Simulation summary

HgTeS3 (P2_1)
functional: DFT-r2SCAN
remark: the crystal is unstable
energy given off on taking up O2: 3.69 eV per molecule